DFT results

compound & symmetry & method & bulk modulus [GPa] \\
\hline
Sc4Co & No. 87 & r2SCAN & 63 \\